* CsRb3K2As2 [P3m1, no. 156], under uniaxial strain of +2% in the [0001] direction: PBEsol wavenumber of the lowest-lying optical phonon at the Brillouin zone centre (negative if imaginary) 38.10 cm⁻¹
* CaHgBr2 [R-3m]: LDA average volume per atom 31.6 Å^3/atom
* UIrPb2 [Immm, no. 71]: PBEsol D_calc 14.41 g cm⁻³, average nearest-neighbour interatomic distance 2.796 Å, a-axis length 3.409 Å, cell length b 10.76 Å, c-axis lattice parameter 21.24 Å, first-shell ⟨d⟩ at the Pb site 2.988 Å
* Tc(NH3)2O(OH)2 [C2, no. 5]: derived from the RPA on the spins' coupling (on r²SCAN+U's orbitals) E_FM − E_AFM for the lowest antiparallel configuration (RPA) 482 meV per magnetic atom
* RbSnBi [P63mc], no spin: r2SCAN average volume per atom 41.2 Å^3/atom
* GaP(100)/Y interface: r²SCAN with HSE06 band edges (remark: this method failed a lab check: a barrier's change between two contacts on one III–V crystal; this method failed a lab check: a barrier's change between two nitrides or other such compounds on Si or Ge) n-SBH 0.79 eV, p-SBH 1.44 eV
* Ca4Co3C5 [P-1]: r2SCAN antiferromagnetic-to-paramagnetic transition temperature 304 K, mean-field ordering temperature 854 K, Curie–Weiss temperature 206 K, width of the magnon spectrum 616 meV, highest magnon speed 45 km s⁻¹, minimum spin-wave velocity 21 km s⁻¹
* Y6Ir5Zn [Immm, no. 71]: r2SCAN shortest Y–Ir bond length 2.95 Å, shortest Y–Zn bond length 2.99 Å
* Cs2KAlCl6 [Fm-3m, no. 225]: r²SCAN+rVV10 average volume per atom 29.2 Å^3/atom
* CuTiRuO6 [P42nm, no. 102]: r2SCAN maximum local magnetic moment 1.35 Bohr magnetons, spontaneous magnetization 0.13 T, magnitude of the spin polarization at the Fermi level 100 %
* NiTi2S4 [C2/m], (40-1) surface, ending in S over Ti: r2SCAN local magnetic moment of the topmost Ti atoms 0.14 Bohr magnetons, local magnetic moment of the topmost Ni atoms 0.71 Bohr magnetons
* Ba2SmReO6 [Fm-3m]: r2SCAN unscreened free-carrier plasma energy ħω_p 1.76 eV, lowest-energy plasmon 0.92 eV, extent of the optically clear region above the plasmon energy 0.26 eV, solar absorptance of an opaque sample 77 %, T_vis of a 10 nm film 97 %, average interband ε₂ between 800 and 2500 nm 2.9
* Sr4PbS5(110) [I4/m, no. 87], 13.3 Å slab: PBEsol surface energy 0.69 J m-2
* SrLaMg2Co [P4/mmm, no. 123]: r2SCAN average Bader charge of Sr 1.11 e, average Bader charge of La 0.75 e, average Bader charge of Mg 0.67 e, average Bader charge of Co -3.20 e
* C11H12Cl2N2OS [P-1, no. 2]: r²SCAN+rVV10 m_e* 26.00 mₑ
* V3NbRu2 [P4/mmm]: r2SCAN C33 365.2 GPa, C44 55.00 GPa, isotropic Poisson ratio (VRH) 0.371, polycrystalline longitudinal elastic wave velocity v_l 6.061 km s⁻¹, aggregate shear-wave velocity V_S 2.746 km s⁻¹, elastic-constant Debye temperature T_D 381.8 K
* Na3BP2 [P21/c, no. 14], H in an interstitial position, under the most favorable growth conditions for the defect: r²SCAN with HSE06 band edges defect formation energy at mid-gap 1.10 eV
* C17H17NO [P21, no. 4]: r²SCAN+rVV10 compression modulus 12 GPa
* Co2Si-type Sr2Ge: r2SCAN Ge 4s electron count per atom (filled states) 1.7, Ge 4s-band center vs. VBM (occupied states) -7.13 eV, Ge 4p electron count per atom (filled states) 4.4, Ge 4p-band center vs. VBM (occupied states) -0.85 eV
* W4Mn [I4/m]: r2SCAN Curie–Weiss temperature 325 K
* ZrOTe [P4/nmm, no. 129], F-on-Te substitution, under the most favorable growth conditions for the defect: r²SCAN+rVV10 with HSE06 band edges (remark: further charges may be stable) defect formation energy at mid-gap 0.69 eV
* CuMnTiS4 [Imma, no. 74]: r2SCAN D_calc 3.94 g cm⁻³, energy relative to competing phases 3 meV atom⁻¹, cohesive energy per atom 4.45 eV/atom, electronic density of states at the Fermi level N(E_F) 0.27 per eV per atom
* BaSrCo4P8 [P4/mmm, no. 123], +3% biaxial strain parallel to (001): r2SCAN average volume per atom 17.5 Å^3/atom
* Ba10MgMn6O24F2 [P1, no. 1]: r²SCAN+U m_e* 18.00 mₑ